Simulation summary

Calculations on La$_{2}$Pt$_{4}$Al$_{3}$Si [#115] with DFT (PBEsol) yield a volume of the conventional unit cell of 187.8 Å³, a number of formula units Z of 1 and a volume per atom of 18.78 Å³.

With r2SCAN meta-GGA, we obtain for Y$_{3}$AuO$_{6}$ [#2] a unit cell volume of 135.5 Å³, a number of atoms in the cell of 10 and a volume per atom of 13.55 Å³.

With HSE06+D3, we obtain for InClF2 [Cmcm] a unit-cell volume (16 atoms) of 294.4 Å³.

With r²SCAN+U, we obtain for KNaCoO3 [Cmcm] a volume of the conventional unit cell (24 atoms) of 328.3 Å³.

Calculations on Fe2PtNiB2 [Fmm2] with PET-OMat-S (machine-learned potential) yield a volume of the unit cell (24 atoms) of 237.1 Å³ and a volume per atom of 9.880 Å³.

Calculations on PtBiS [#198] with DFT (PBEsol) yield a unit-cell volume of 248.8 Å³, a number of atoms in the cell of 12 and a volume per atom of 20.73 Å³.

With HSE06 hybrid DFT, we obtain for Al$_{2}$C [#164] a cell volume (Z = 1) of 36.83 Å³ and a volume per atom of 12.28 Å³.

Calculations on MoGaAs [#43] with r2SCAN meta-GGA yield a unit cell volume (Z = 8) of 374.6 Å³.

Calculations on uranium trioxide [#71] with r²SCAN+D4 yield a unit cell volume of 210.9 Å³, a number of atoms in the cell of 16 and a volume per atom of 13.18 Å³.

With r2SCAN meta-GGA, we obtain for RbLaOs$_{2}$O$_{7}$ [#123] a cell volume V of 161.0 Å³, a number of atoms in the cell of 11 and a volume per atom of 14.64 Å³.

With r2SCAN meta-GGA, we obtain for BaCoIn6 [P4/mmm] a conventional cell volume of 210.2 Å³ and a number of atoms in the cell of 8.

With DFT (PBEsol), we obtain for PdCo$_{3}$ [#166] a unit-cell volume (hexagonal axes, Z = 3) of 139.5 Å³.

With RPBE, we obtain for diamond-cubic germanium [#227] a unit cell volume of 197.1 Å³ and a number of atoms in the cell of 8.

Calculations on In$_{6}$N$_{2}$P$_{2}$SbAs [#1] with r2SCAN meta-GGA yield a unit-cell volume of 281.9 Å³, a number of atoms in the cell of 12 and a volume per atom of 23.49 Å³.

Calculations on B20 rhenium monosilicide with r2SCAN meta-GGA yield a cell volume (8 atoms) of 108.3 Å³ and a volume per atom of 13.54 Å³.

Calculations on lanthanum scandate [#187] with DFT (PBEsol) yield a cell volume V (5 atoms) of 91.46 Å³.